When In3K4O8Ru (#166) is calculated with r²SCAN, the energy above the convex hull is 48 meV/atom, the cohesive energy is 4.13 eV per atom and the volumetric mass density is 5.38 g/cm3.